formula & space group & functional & conventional cell volume (6 atoms) [Å³] \\
\hline
YBeB & P63/mmc & r²SCAN & 85.68 \\